Computed values

Q: What does GGA-PBE give for RbZnSb [P63/mmc]?
A: The crystallographic density D_x is 4.34 g/cm^3, the energy above the lowest-energy combination of other phases is -100 meV per atom and the atomization energy per atom is 1.92 eV per atom.